DFT results

Mg4Pd4Pt5 [#87] | DFT-r2SCAN | convex hull distance ΔE_hull 25 meV/atom | E_coh 4.58 eV/atom | DOS at E_F 0.49 per eV per atom | bare electronic specific heat coefficient γ 15.1 mJ/(mol K²) | crystallographic density D_x 12.49 g/cm^3 | formation energy per atom including spin-orbit coupling -0.583 eV/atom
La7RhBr12 [#148] | r²SCAN+rVV10 | convex hull distance ΔE_hull 50 meV/atom | E_coh 4.58 eV/atom | DOS at E_F 0.43 per eV per atom | bare electronic specific heat coefficient γ 20.2 mJ/(mol K²) | crystallographic density D_x 4.90 g/cm^3
CaFeNiSi2 [#119] | DFT-r2SCAN | convex hull distance ΔE_hull 29 meV/atom | E_coh 4.64 eV/atom | DOS at E_F 0.70 per eV per atom | bare electronic specific heat coefficient γ 8.30 mJ/(mol K²) | crystallographic density D_x 4.53 g/cm^3
ScHf5N5 [C2/m] | DFT-r2SCAN | convex hull distance ΔE_hull 32 meV/atom | E_coh 7.25 eV/atom | DOS at E_F 0.34 per eV per atom | bare electronic specific heat coefficient γ 8.8 mJ/(mol K²) | crystallographic density D_x 12.12 g/cm^3 | formation energy per atom including spin-orbit coupling -1.814 eV/atom